Simulation summary

formula  space group  method  remark  magnetic moment [μB/atom]
Ce2Co3Si5  Ibam  r2SCAN  the magnetic order is undecided  0.0
RbBaInThTe5  Cmc21  r²SCAN+rVV10  -  0.0
β-copper tetraiodomercurate  -  HSE06+D3  -  0.0
NiMoO4(OH)  P-1  r²SCAN+U  the magnetic order is undecided  0.1
K2Li3Bi4  I4/mmm  r2SCAN  -  0.0
ScCoB2  Pnma  PBE  -  0.0
ScCoCuAl  F-43m  r2SCAN  -  0.0
CuAlCl4  P-42c  r2SCAN  -  0.0